Calculated properties

Si substituting for Ga at the Pt(311)/GaN(10-10) interface, 0.67×10¹⁴ cm⁻²
functional: r2SCAN
remark: an idealized interface; this method failed its lab check on Si and Ge
ΔSBH for electrons (doped − undoped): -0.20 eV

gallium replacing silicon at the interface between Er3Si5(0001) and Si(111), 0.65×10¹⁴ cm⁻²
functional: r2SCAN
remark: a nearly equal site gives another shift; an idealized interface; this method failed its lab check
ΔSBH for electrons (doped − undoped): 0.10 eV